Simulation summary

An oxygen antisite on the fluorine site in triclinic Pr5Si2O8(SeO3)3F in P-1 was studied in r²SCAN with HSE06 band edges, where its zero-phonon transition energy for electron capture by the q = 0 defect equals 4.27 eV, its lattice relaxation energy for electron capture by the 0 charge state equals 1.37 eV, its mean phonon energy ħω for electron capture at q = 0 equals 43 meV, its lower limit on the Huang–Rhys factor for electron capture by a center of charge 0 equals 31.6 and its luminescence peak if a centre of charge 0 captures an electron radiatively equals 2.90 eV.

Sn on Si's site in BaSnSi3O9 in P-6c2 was studied in r²SCAN with HSE06 band edges, where its zero-phonon transition energy for electron capture by the q = +1 defect equals 4.89 eV, its lattice relaxation energy for electron capture by the +1 charge state equals 1.36 eV, its mean phonon energy ħω for electron capture at q = +1 equals 68 meV, its configuration-coordinate crossing-point barrier for electron capture by the +1 charge state equals 2.29 eV, its luminescence peak if a centre of charge +1 captures an electron radiatively equals 3.53 eV and its emission linewidth at room temperature for electron capture by the +1 charge state equals 0.77 eV.

Within r²SCAN with HSE06 band edges, V on Ta's site in TlTaS3 in Pnma (remark: further charges may be stable) is found to have a zero-phonon transition energy for electron capture by the q = 0 defect of 0.58 eV, a lattice relaxation energy for electron capture by the 0 charge state of 0.37 eV, a mean phonon energy ħω for electron capture at q = 0 of 32 meV, a lower limit on the Huang–Rhys factor for electron capture by a center of charge 0 of 11.6 and a configuration-coordinate crossing-point barrier for electron capture by the 0 charge state of 0.03 eV.

Within r²SCAN with HSE06 band edges, a vacant oxygen site in orthorhombic Ba2SrO3 in Immm (Wyckoff position 4j (0.5, 0, 0.15)) (remark: further charges may be stable) is found to have a zero-phonon line energy E_ZPL for capture of a hole by the defect with charge +1 of 2.21 eV, a Franck–Condon relaxation energy on hole trapping by the +1 charge state of 0.62 eV, a mean phonon energy ħω for hole capture at q = +1 of 40 meV, a lower-bound Huang-Rhys factor for capture of a hole by the defect with charge +1 of 15.6, a classical activation energy for non-radiative capture of a hole by the defect with charge +1 of 1.01 eV and a PL peak position for radiative hole capture by the +1 charge state of 1.59 eV.

Within r²SCAN with HSE06 band edges, a vacant oxygen site in pseudowollastonite (CaSiO3) in C2/c (8f site at (0.15, 0.15, 0.19)) (remark: further charges may be stable) is found to have a zero-phonon transition energy for electron capture by the q = +1 defect of 3.50 eV, a lattice relaxation energy for electron capture by the +1 charge state of 1.59 eV, a mean phonon energy ħω for electron capture at q = +1 of 72 meV, a lower limit on the Huang–Rhys factor for electron capture by a center of charge +1 of 22.1, a configuration-coordinate crossing-point barrier for electron capture by the +1 charge state of 0.58 eV and a luminescence peak if a centre of charge +1 captures an electron radiatively of 1.91 eV.

A beryllium dopant on an aluminum site in θ-Al2O3 (4i position, fractional coordinates 0.09, 0, 0.3) was studied in DFT-HSE06 (remark: further charges may be stable), where its zero-phonon transition energy for electron capture by the q = 0 defect equals 5.45 eV, its lattice relaxation energy for electron capture by the 0 charge state equals 1.62 eV, its mean phonon energy ħω for electron capture at q = 0 equals 76 meV, its lower limit on the Huang–Rhys factor for electron capture by a center of charge 0 equals 21.4, its configuration-coordinate crossing-point barrier for electron capture by the 0 charge state equals 2.26 eV and its luminescence peak if a centre of charge 0 captures an electron radiatively equals 3.83 eV.

Within r²SCAN with HSE06 band edges, a vacant sodium site in rhombohedral Na3Ag3W2O6F6 in R-3 (Wyckoff position 3a (0, 0, 0)) (remark: further charges may be stable) is found to have a zero-phonon transition energy for electron capture by the q = 0 defect of 2.86 eV, a lattice relaxation energy for electron capture by the 0 charge state of 0.68 eV, a mean phonon energy ħω for electron capture at q = 0 of 63 meV, a configuration-coordinate crossing-point barrier for electron capture by the 0 charge state of 1.74 eV, a luminescence peak if a centre of charge 0 captures an electron radiatively of 2.18 eV and an emission linewidth at room temperature for electron capture by the 0 charge state of 0.53 eV.

A vacant oxygen site in Ruddlesden-Popper SrLa2Al2O7 in I4/mmm (2b position, fractional coordinates 0, 0, 0.5) was studied in r²SCAN with HSE06 band edges (remark: further charges may be stable), where its zero-phonon line energy E_ZPL for capture of a hole by the defect with charge +1 equals 3.64 eV, its Franck–Condon relaxation energy on hole trapping by the +1 charge state equals 1.25 eV, its mean phonon energy ħω for hole capture at q = +1 equals 62 meV, its lower-bound Huang-Rhys factor for capture of a hole by the defect with charge +1 equals 20.0, its classical activation energy for non-radiative capture of a hole by the defect with charge +1 equals 1.15 eV and its PL peak position for radiative hole capture by the +1 charge state equals 2.39 eV.

A nitrogen dopant on an oxygen site in orthorhombic SiO2 in C2221 (4b position, fractional coordinates 0, 0.15, 0.25) was studied in r²SCAN with HSE06 band edges, where its zero-phonon transition energy for electron capture by the q = 0 defect equals 3.77 eV, its lattice relaxation energy for electron capture by the 0 charge state equals 1.33 eV, its mean phonon energy ħω for electron capture at q = 0 equals 100 meV, its lower limit on the Huang–Rhys factor for electron capture by a center of charge 0 equals 13.3, its configuration-coordinate crossing-point barrier for electron capture by the 0 charge state equals 1.12 eV and its luminescence peak if a centre of charge 0 captures an electron radiatively equals 2.44 eV.

A vacant arsenic site in chalcopyrite In0.5Al0.5As in I-42d was studied in r²SCAN+rVV10 with HSE06 band edges (remark: further charges may be stable), where its zero-phonon line energy E_ZPL for capture of a hole by the defect with charge -1 equals 1.15 eV, its Franck–Condon relaxation energy on hole trapping by the -1 charge state equals 0.49 eV, its mean phonon energy ħω for hole capture at q = -1 equals 16 meV, its classical activation energy for non-radiative capture of a hole by the defect with charge -1 equals 0.22 eV, its PL peak position for radiative hole capture by the -1 charge state equals 0.65 eV and its 300 K emission peak width (FWHM) for capture of a VBM hole by the -1 charge state equals 0.38 eV.

Within DD-RSH-CAM, a magnesium dopant on a gallium site in α-Ga2O3 in R-3c is found to have a zero-phonon transition energy for electron capture by the q = 0 defect of 4.07 eV, a lattice relaxation energy for electron capture by the 0 charge state of 1.64 eV, a mean phonon energy ħω for electron capture at q = 0 of 53 meV, a lower limit on the Huang–Rhys factor for electron capture by a center of charge 0 of 30.6, a configuration-coordinate crossing-point barrier for electron capture by the 0 charge state of 0.91 eV and a luminescence peak if a centre of charge 0 captures an electron radiatively of 2.43 eV.

A fluorine dopant on an oxygen site in monoclinic Sr2MgTeO6 in C2/m (Wyckoff position 8j (0.02, 0.26, 0.28)) was studied in r²SCAN with HSE06 band edges (remark: further charges may be stable), where its zero-phonon line energy E_ZPL for capture of a hole by the defect with charge -1 equals 3.55 eV, its Franck–Condon relaxation energy on hole trapping by the -1 charge state equals 1.40 eV, its mean phonon energy ħω for hole capture at q = -1 equals 62 meV, its lower-bound Huang-Rhys factor for capture of a hole by the defect with charge -1 equals 22.7, its classical activation energy for non-radiative capture of a hole by the defect with charge -1 equals 0.82 eV and its PL peak position for radiative hole capture by the -1 charge state equals 2.15 eV.

Within r²SCAN+rVV10 with HSE06 band edges, Cd vacancy in Cd2Sn2SbP3 in C2 (remark: further charges may be stable) is found to have a zero-phonon transition energy for electron capture by the q = -1 defect of 0.50 eV, a lattice relaxation energy for electron capture by the -1 charge state of 0.15 eV, a mean phonon energy ħω for electron capture at q = -1 of 21 meV, a lower limit on the Huang–Rhys factor for electron capture by a center of charge -1 of 7.1, a configuration-coordinate crossing-point barrier for electron capture by the -1 charge state of 0.22 eV and a luminescence peak if a centre of charge -1 captures an electron radiatively of 0.36 eV.

Zn vacancy in BaLa2ZnS5 in I4/mcm was studied in r²SCAN with HSE06 band edges, where its zero-phonon transition energy for electron capture by the q = +2 defect equals 1.50 eV and its configuration-coordinate crossing-point barrier for electron capture by the +2 charge state equals 0.00 eV.

C on O's site in ScAlCO in P63mc was studied in r²SCAN with HSE06 band edges (remark: further charges may be stable), where its zero-phonon transition energy for electron capture by the q = -1 defect equals 1.24 eV, its lattice relaxation energy for electron capture by the -1 charge state equals 0.41 eV, its mean phonon energy ħω for electron capture at q = -1 equals 64 meV, its lower limit on the Huang–Rhys factor for electron capture by a center of charge -1 equals 6.4, its configuration-coordinate crossing-point barrier for electron capture by the -1 charge state equals 0.41 eV and its luminescence peak if a centre of charge -1 captures an electron radiatively equals 0.83 eV.

Within r²SCAN+rVV10 with HSE06 band edges, a fluorine dopant on a tellurium site in tetragonal Cu2MgGeTe4 in I-42m is found to have a zero-phonon transition energy for electron capture by the q = +1 defect of 0.47 eV and a configuration-coordinate crossing-point barrier for electron capture by the +1 charge state of 0.00 eV.

Within r²SCAN+rVV10 with HSE06 band edges, a nickel dopant on a rhodium site in trigonal RhSF in P3m1 (remark: further charges may be stable) is found to have a zero-phonon line energy E_ZPL for capture of a hole by the defect with charge -1 of 1.24 eV, a Franck–Condon relaxation energy on hole trapping by the -1 charge state of 0.27 eV, a mean phonon energy ħω for hole capture at q = -1 of 28 meV, a lower-bound Huang-Rhys factor for capture of a hole by the defect with charge -1 of 9.5, a classical activation energy for non-radiative capture of a hole by the defect with charge -1 of 0.87 eV and a PL peak position for radiative hole capture by the -1 charge state of 0.97 eV.

An antimony dopant on a selenium site in trigonal AgScP2Se6 in P-31c was studied in r²SCAN+rVV10 with HSE06 band edges (remark: further charges may be stable), where its zero-phonon transition energy for electron capture by the q = 0 defect equals 1.31 eV, its lattice relaxation energy for electron capture by the 0 charge state equals 0.31 eV, its mean phonon energy ħω for electron capture at q = 0 equals 23 meV, its configuration-coordinate crossing-point barrier for electron capture by the 0 charge state equals 0.82 eV, its luminescence peak if a centre of charge 0 captures an electron radiatively equals 1.00 eV and its emission linewidth at room temperature for electron capture by the 0 charge state equals 0.31 eV.

Within r²SCAN+rVV10 with HSE06 band edges, a vacant tellurium site in zincblende ZnTe is found to have a zero-phonon line energy E_ZPL for capture of a hole by the defect with charge +1 of 1.32 eV, a Franck–Condon relaxation energy on hole trapping by the +1 charge state of 0.78 eV, a mean phonon energy ħω for hole capture at q = +1 of 12 meV, a lower-bound Huang-Rhys factor for capture of a hole by the defect with charge +1 of 65.6, a classical activation energy for non-radiative capture of a hole by the defect with charge +1 of 0.09 eV and a PL peak position for radiative hole capture by the +1 charge state of 0.53 eV.

The hydrogen interstitial in monoclinic LiC2O2 in C2/m was studied in r²SCAN with HSE06 band edges, where its zero-phonon transition energy for electron capture by the q = 0 defect equals 1.98 eV, its lattice relaxation energy for electron capture by the 0 charge state equals 0.84 eV, its mean phonon energy ħω for electron capture at q = 0 equals 139 meV, its lower limit on the Huang–Rhys factor for electron capture by a center of charge 0 equals 6.1, its configuration-coordinate crossing-point barrier for electron capture by the 0 charge state equals 0.38 eV and its luminescence peak if a centre of charge 0 captures an electron radiatively equals 1.14 eV.

A vacant aluminum site in cubic ordered AlSb0.25As0.75 in P-43m was studied in r²SCAN+rVV10 with HSE06 band edges (remark: further charges may be stable), where its zero-phonon transition energy for electron capture by the q = +1 defect equals 0.87 eV, its lattice relaxation energy for electron capture by the +1 charge state equals 0.74 eV, its mean phonon energy ħω for electron capture at q = +1 equals 15 meV and its configuration-coordinate crossing-point barrier for electron capture by the +1 charge state equals 0.01 eV.

Within DFT-HSE06, interstitial Al in HfSiO4 in I41/amd is found to have a zero-phonon line energy E_ZPL for capture of a hole by the defect with charge 0 of 6.26 eV, a Franck–Condon relaxation energy on hole trapping by the 0 charge state of 1.01 eV, a mean phonon energy ħω for hole capture at q = 0 of 74 meV, a lower-bound Huang-Rhys factor for capture of a hole by the defect with charge 0 of 13.6, a classical activation energy for non-radiative capture of a hole by the defect with charge 0 of 6.83 eV and a PL peak position for radiative hole capture by the 0 charge state of 5.25 eV.

Within r²SCAN with HSE06 band edges, a carbon dopant on an arsenic site in monoclinic Ti2Rh2SbAs in Pm (Wyckoff position 1a (0.25, 0, 0.24)) (remark: further charges may be stable) is found to have a zero-phonon transition energy for electron capture by the q = 0 defect of 1.28 eV, a lattice relaxation energy for electron capture by the 0 charge state of 0.38 eV, a mean phonon energy ħω for electron capture at q = 0 of 22 meV, a lower limit on the Huang–Rhys factor for electron capture by a center of charge 0 of 17.7, a configuration-coordinate crossing-point barrier for electron capture by the 0 charge state of 0.53 eV and a luminescence peak if a centre of charge 0 captures an electron radiatively of 0.90 eV.

Interstitial Y in Y2(CN2)3 in R-3c was studied in r²SCAN with HSE06 band edges, where its zero-phonon transition energy for electron capture by the q = +2 defect equals 2.63 eV, its lattice relaxation energy for electron capture by the +2 charge state equals 1.52 eV, its mean phonon energy ħω for electron capture at q = +2 equals 28 meV, its lower limit on the Huang–Rhys factor for electron capture by a center of charge +2 equals 54.4, its configuration-coordinate crossing-point barrier for electron capture by the +2 charge state equals 0.20 eV and its luminescence peak if a centre of charge +2 captures an electron radiatively equals 1.11 eV.